DFT results

According to PBEsol, rhombohedral Sc<sub>2</sub>AsPO<sub>6</sub> (R3m) has a unit cell volume (hexagonal axes) of 427.6 Å³ and a number of formula units Z of 3. At the r2SCAN level, rhombohedral ZrNi<sub>4</sub>Al<sub>3</sub> (R-3m) shows a unit cell volume (hexagonal axes, 24 atoms) of 316.1 Å³. At the r2SCAN level, orthorhombic RhIn<sub>5</sub> (Pmma) shows a volume of the unit cell (Z = 2) of 272.0 Å³. At the MACE-MPA-0 (machine-learned potential) level, trigonal La<sub>4</sub>Sc<sub>2</sub>O<sub>9</sub> (P-3m1) shows a conventional cell volume (15 atoms) of 222.5 Å³. According to PBEsol, tetragonal Nb<sub>2</sub>Si (I4/mcm) has a volume of the unit cell of 191.5 Å³ and a number of atoms in the cell of 12. According to r2SCAN, tetragonal anhydrous calcium sulfate (CaSO<sub>4</sub>) (I4<sub>1</sub>/a) has a unit cell volume of 273.4 Å³ and a number of formula units Z of 4. According to r2SCAN, tetragonal LaNi<sub>2</sub>P<sub>2</sub> (I4/mmm) has a volume of the conventional unit cell (10 atoms) of 160.2 Å³. At the SevenNet-l3i5 (machine-learned potential) level, tetragonal Nb<sub>5</sub>MoCu<sub>4</sub> (P4/mmm) shows a unit cell volume of 156.5 Å³ and a number of formula units Z of 1. At the PW91 level, gamma-copper monobromide (F-43m) shows a volume of the conventional unit cell of 192.0 Å³ and a number of formula units Z of 4. According to HSE06, monoclinic ZnCdSSe (Cm) has a cell volume of 388.4 Å³, a number of formula units Z of 4 and a volume per atom of 24.27 Å³. According to r2SCAN+U+rVV10, monoclinic W<sub>4</sub>PCl<sub>11</sub> (C2/m) has a unit cell volume of 1596 Å³ and a number of atoms in the cell of 64. At the r2SCAN+rVV10 level, Mo4S3 (R-3m) shows a volume of the conventional unit cell (hexagonal axes, Z = 3) of 333.0 Å³ and a volume per atom of 15.86 Å³. At the optB88-vdW level, monoclinic Zr<sub>2</sub>VCo<sub>2</sub>Cu (C2/m) shows a conventional cell volume (Z = 2) of 175.6 Å³ and a volume per atom of 14.63 Å³. At the PET-OMat-S (machine-learned potential) level, orthorhombic CoCu<sub>3</sub> (Cmmm) shows a conventional cell volume of 92.39 Å³ and a number of formula units Z of 2. According to EAM (force field), tetragonal CoCu<sub>3</sub>Al (I4mm) has a volume of the unit cell (10 atoms) of 127.6 Å³. According to r2SCAN+U, rhombohedral cobalt(II) orthoborate (Co<sub>3</sub>(BO<sub>3</sub>)<sub>2</sub>) (R3c) has a cell volume V (hexagonal axes) of 702.9 Å³ and a number of atoms in the cell of 66. According to r2SCAN, tetragonal Ba<sub>2</sub>AuInO<sub>4</sub> (P4/mmm) has a volume of the unit cell of 147.6 Å³ and a number of formula units Z of 1. According to MACE-MPA-0 (machine-learned potential), tetragonal ZnGa<sub>2</sub>SiO<sub>6</sub> (I4/m) has a unit cell volume of 212.6 Å³ and a number of formula units Z of 2. At the PBE level, rock-salt niobium(III) nitride shows a volume of the unit cell of 85.78 Å³ and a number of atoms in the cell of 8. At the r2SCAN level, chalcopyrite BeSnAs<sub>2</sub> shows a unit cell volume (Z = 4) of 355.8 Å³. According to rigid-ion Morse (force field), GeTiO4 (P63mc) has a unit cell volume (12 atoms) of 264.1 Å³. At the r2SCAN+rVV10 level, orthorhombic BaAgCl<sub>4</sub> (Cmc2<sub>1</sub>) shows a unit cell volume (24 atoms) of 623.5 Å³. At the LDA level, monoclinic RbNa<sub>2</sub>Sc<sub>3</sub>Te<sub>6</sub> (Cm) shows a volume of the conventional unit cell of 699.2 Å³ and a number of atoms in the cell of 24. At the r2SCAN level, rhombohedral Sc<sub>4</sub>NiRh<sub>2</sub>Zn (R-3m) shows a unit cell volume (hexagonal axes) of 403.4 Å³ and a number of atoms in the cell of 24. At the r2SCAN+rVV10 level, Bi3Al5O12 (Ia-3d) shows a cell volume V (Z = 8) of 1834 Å³ and a volume per atom of 11.46 Å³. At the LDA level, tetragonal TiAg (P4/mmm) shows a cell volume (Z = 1) of 31.64 Å³. At the PBE+U level, trigonal Mg<sub>2</sub>Ni<sub>2</sub>Ta<sub>2</sub>O<sub>9</sub> (P-3c1) shows a unit cell volume of 328.8 Å³ and a number of formula units Z of 2. According to PBEsol, hexagonal SrAlGa<sub>4</sub> (P6/mmm) has a volume of the conventional unit cell of 119.7 Å³ and a number of atoms in the cell of 6. According to rev-vdW-DF2, SnGeSe2 (P21/c) has a volume of the unit cell of 406.7 Å³ and a number of atoms in the cell of 16. According to r2SCAN, tetragonal Zr<sub>4</sub>SnGe (P4/mcc) has a volume of the conventional unit cell of 257.6 Å³ and a number of formula units Z of 2. According to MACE-MPA-0 (machine-learned potential), tetragonal Ag<sub>2</sub>Cu<sub>5</sub> (I4/mmm) has a unit cell volume (14 atoms) of 193.0 Å³. At the PET-MAD-S 1.6 (machine-learned potential) level, LaTiSi2 (Pmc21) shows a unit cell volume of 170.1 Å³ and a number of formula units Z of 2.